β-PtO2 (Pnnm); DFT-r2SCAN; rms atomic displacement of platinum per Cartesian direction at 0 K 0.023 Å; rms atomic displacement of oxygen per Cartesian direction at 0 K 0.049 Å
crystalline Zr₃MoN₄/amorphous HfSiO₄, interfacial oxygen 7 nm⁻²; r²SCAN with HSE06 band edges (remark: a learned potential made the glass; doubtful); Schottky barrier to the valence band 3.948 eV
SrPdIn (Pnma); DFT-r2SCAN; Drude plasma energy ħΩ_p 3.81 eV; root-mean-square Fermi velocity 5.44 ×10⁵ m/s; interconnect figure of merit ρλ 19.7 ×10⁻¹⁶ Ω m²; ωp,min 2.97 eV; largest intraband plasma frequency 4.83 eV; ρλ along the most favorable axis 12.2 ×10⁻¹⁶ Ω m²
YbAu₂Si₂, (100) thin film, thickness of about 11 Å, with substitution of the outermost Au by Pt; SCAN+rVV10 (remark: doubtful); density of states within about 0.2 eV of the Fermi energy 0.372 states/eV per atom
AgAl₃As₂Te₂ (P-4m2), tellurium-on-arsenic antisite, growth conditions giving the lowest defect formation energy; r²SCAN+rVV10 with HSE06 band edges; charge-state +1 formation energy (EF at the VB maximum) -0.07 eV; charge-state -1 formation energy (EF at the VB maximum) 2.65 eV
Be₂GeSiAs₄ (I-4); DFT-r2SCAN; r.m.s. amplitude of thermal vibration of Be along the c-axis at T = 298 K 0.093 Å; root-mean-square displacement of beryllium perpendicular to the c axis at 298 K 0.092 Å; r.m.s. amplitude of thermal vibration of Ge along the c-axis at T = 298 K 0.079 Å; root-mean-square displacement of germanium perpendicular to the c axis at 298 K 0.078 Å; r.m.s. amplitude of thermal vibration of Si along the c-axis at T = 298 K 0.079 Å; root-mean-square displacement of silicon perpendicular to the c axis at 298 K 0.078 Å
monoclinic HfO₂, tin replacing hafnium paired with scandium replacing hafnium; DFT-HSE06 (remark: the host may rearrange around Sc_Hf(+1)); association energy ((Sc_Hf-Sn_Hf)²⁺ from Sc_Hf¹⁺ + Sn_Hf¹⁺, energy cost of separating the pair) -0.02 eV
Ta₃MoO₆ (R3); PBEsol+DMFT; maximum long-time d-shell magnetic moment in the paramagnetic phase 0.160 Bohr magnetons; largest instantaneous d-shell magnetic moment 1.564 Bohr magnetons; effective mass enhancement 1.043